First-principles data

| crystal | space group | functional | remark | net magnetic moment [μB per formula unit] |
|---|---|---|---|---|
| Mn2C | I4/mcm | MS-PBEl | another spin order may be lower | 2.12 |
| P<sub>2</sub>Ru<sub>3</sub>SiZr<sub>3</sub> | P-62m | r²SCAN | - | 0.00 |
| disodium trisulfide | Imm2 | r²SCAN+rVV10 | - | 0.00 |
| AlB2-type CrB2 | P6/mmm | r²SCAN+SOC | other calculations of this phase find no net moment | 2.02 |
| Cl<sub>4</sub>Hg<sub>3</sub>Te | R3 | GGA-PBE | - | 0.00 |
| Cd(OH)2 | Cmc21 | r²SCAN+D3 | - | 0.00 |
| bismuth oxytelluride | Amm2 | r²SCAN | - | 0.00 |
| Sr2GaTaO6 | I4/m | r²SCANh | - | 0.00 |
| Cr<sub>2</sub>Ni<sub>9</sub>W | P-3m1 | PBEsol+SOC | another spin order may be lower | 6.25 |
| LiP<sub>3</sub> | P1 | r²SCAN | - | 0.00 |
| B<sub>4</sub>O<sub>8</sub>Si | Cc | r²SCAN | - | 0.00 |
| Ge<sub>7</sub>Ni<sub>16</sub>Y<sub>6</sub> | Fm-3m | r²SCAN | - | 0.00 |
| Al<sub>2</sub>IrRh | P4/mmm | r²SCAN | - | 0.00 |
| Cd<sub>2</sub>F<sub>4</sub>H<sub>3</sub>N | R-3m | r²SCAN+rVV10 | - | 0.00 |
| F<sub>6</sub>LiNa<sub>2</sub>Ru | P2<sub>1</sub>/c | r²SCAN | - | 1.0 |
| Co<sub>6</sub>PdTi<sub>5</sub> | Cmmm | r²SCAN | - | 0.00 |
| AsLa<sub>2</sub>S | R-3m | r²SCAN+rVV10 | - | 0.00 |
| Ag<sub>4</sub>SSe | Amm2 | HSE06 | - | 0.00 |
| Cl<sub>2</sub>FORu | P4<sub>2</sub>/mnm | r²SCAN | - | 0.00 |
| Ca<sub>2</sub>MgO<sub>3</sub> | Cmc2<sub>1</sub> | r²SCAN | - | 0.00 |
| Cd<sub>2</sub>O<sub>7</sub>PV | Cm | B3LYP | - | 0.00 |
| perovskite europium manganite | - | r²SCAN+U | - | 10.0 |
| Al2GeSe | Pna21 | r²SCAN | - | 0.00 |
| Lu<sub>6</sub>Ni<sub>16</sub>Si<sub>7</sub> | Fm-3m | r²SCAN | - | 0.00 |
| CsMn<sub>3</sub>O<sub>6</sub> | C2/m | r²SCAN+U | - | 0.00 |
| Mo<sub>3</sub>Te<sub>8</sub>V | Pmm2 | LDA | - | 0.00 |
| gallium orthovanadate | C222<sub>1</sub> | r²SCAN+U | - | 0.00 |
| Ni<sub>7</sub>Ti | P-6m2 | vdW-DF2 | - | 1.12 |
| Fe5Ga | P-3m1 | r²SCAN | another spin order may be lower | 12.88 |
| Li3CeSb2 | P-3m1 | LDA+U | other calculations of this phase find no net moment | 1.01 |
| F<sub>6</sub>FeNiRb | C2/c | r²SCAN | - | 0.00 |
| P<sub>3</sub>Re | Pnma | r²SCAN | - | 0.00 |